DFT results

a-Se0.4Ge0.32As0.28 by r2SCAN+rVV10 (remark: a learned potential made the glass; this method failed its lab check; its conductivities tend to be low) => Allen-Feldman thermal conductivity at 100 K 0.156 W m⁻¹ K⁻¹, Allen-Feldman thermal conductivity at 150 K 0.168 W m⁻¹ K⁻¹, Allen-Feldman thermal conductivity at 200 K 0.173 W m⁻¹ K⁻¹, Allen-Feldman thermal conductivity at 250 K 0.175 W m⁻¹ K⁻¹, Allen-Feldman thermal conductivity at 400 K 0.178 W m⁻¹ K⁻¹, Allen-Feldman thermal conductivity at 500 K 0.179 W m⁻¹ K⁻¹
orthorhombic gallium selenide (Pnnm) by r²SCAN => formation energy per atom -0.6 eV/atom; vs measured: GaSe (phase not stated): formation enthalpy = -158.99 kJ/mol (298 K)